InSbPAs in Pmm2 | PBE | volume of the conventional unit cell 97.81 Å³ | number of formula units Z 1